monoclinic PtZrS3Se [#6] | r²SCAN+rVV10 | unit cell volume (6 atoms): 129.3 Å³ | volume per atom: 21.54 Å³
monoclinic MnMgOSe [#6] | GGA-PBE | volume of the unit cell: 61.41 Å³ | number of formula units Z: 1
orthorhombic Al2YGdO6 [#31] | r²SCAN | cell volume V (Z = 2): 205.6 Å³ | volume per atom: 10.28 Å³
tetragonal Ru2CeP2 [#139] | LDA | volume of the conventional unit cell (Z = 2): 154.4 Å³
monoclinic Ag2Sb2SeS5 [#8] | GGA-PBEsol | volume of the unit cell: 428.3 Å³ | number of formula units Z: 2
tungstenite (WS2) [#194] | LDA | unit-cell volume: 101.3 Å³ | number of formula units Z: 2
trigonal In3AgNi [#156] | GGA-PBE | unit-cell volume: 103.7 Å³ | number of atoms in the cell: 5 | volume per atom: 20.74 Å³
cubic AlAg2Mg [#225] | r²SCAN | cell volume V (16 atoms): 268.7 Å³
tetragonal IrMoTiO9 [#99] | r²SCAN | cell volume V (Z = 1): 165.6 Å³
orthorhombic EuFrSiS4 [#19] | r²SCAN+rVV10 | unit cell volume: 784.3 Å³ | number of atoms in the cell: 28
monoclinic SnHf2S4Se2 [#8] | LDA | cell volume: 403.7 Å³ | number of atoms in the cell: 18
UMn3B2 [P6/mmm] | r²SCAN | conventional cell volume: 70.80 Å³ | number of atoms in the cell: 6
monoclinic W3Zr2Si4 [#14] | r²SCAN | volume of the unit cell: 280.8 Å³ | number of atoms in the cell: 18
NiAu4Zn5 [P4/mmm] | r²SCAN | unit-cell volume: 148.1 Å³ | number of atoms in the cell: 10
hexagonal ThSi2 [#191] | r²SCAN+D4 | unit-cell volume: 60.63 Å³ | number of formula units Z: 1
rhombohedral GaTa2C [#160] | PET-MAD-S 1.6 (machine-learned potential) | volume of the unit cell (hexagonal axes, Z = 3): 169.1 Å³ | volume per atom: 14.09 Å³
purple plague (AuAl2) [Fm-3m] | GGA-PBEsol | cell volume: 216.4 Å³ | number of formula units Z: 4 | volume per atom: 18.03 Å³
rocksalt ZnO [#225] | r²SCAN | conventional cell volume: 77.72 Å³ | number of atoms in the cell: 8 | volume per atom: 9.715 Å³
orthorhombic Ni2Co2Ti3Si5 [#25] | GGA-PBE | conventional cell volume (Z = 1): 170.0 Å³
orthorhombic Al2ZnAu2 [#59] | r²SCAN | cell volume V: 172.0 Å³ | number of atoms in the cell: 10 | volume per atom: 17.20 Å³
TmNiIn3Al [I4mm] | GGA-PBE | conventional cell volume: 508.3 Å³ | number of formula units Z: 4
Ca2Pd3In [R-3m] | HSE | volume of the unit cell (hexagonal axes): 370.6 Å³ | number of atoms in the cell: 18
trigonal ordered Pd2Ga0.5Al2.5 [#164] | r²SCAN | unit cell volume: 159.5 Å³ | number of atoms in the cell: 10
rocksalt RbI [#225] | PET-OMAD-S (machine-learned potential) | unit cell volume (8 atoms): 388.2 Å³
NiAs-type AlAs [P63/mmc] | PBE+D3(BJ) | volume of the unit cell: 71.66 Å³ | number of atoms in the cell: 4 | volume per atom: 17.92 Å³
monoclinic ordered MgS0.5Te0.5 [#8] | SevenNet-0 (machine-learned potential) | conventional cell volume: 904.1 Å³ | number of atoms in the cell: 32
rhombohedral TiPbO3 [#160] | GGA-PBE | unit-cell volume (hexagonal axes): 194.0 Å³ | number of atoms in the cell: 15
Sr3Ga2O6 [I4/mmm] | HSEsol | unit cell volume (22 atoms): 290.2 Å³ | volume per atom: 13.19 Å³
rhombohedral ordered Mg0.25Hg0.75Se0.25Te0.75 [#160] | SG4 | cell volume V (hexagonal axes, 24 atoms): 778.6 Å³
tetragonal Zn2La4SrBaO10 [#97] | r²SCAN | unit cell volume: 543.0 Å³ | number of formula units Z: 2
tetragonal ordered Hf0.25Zr0.75Rh [#123] | r²SCAN | unit cell volume: 140.4 Å³ | number of atoms in the cell: 8
LiVO(AsO4) [P21/m] | r²SCAN+U | unit cell volume (16 atoms): 192.6 Å³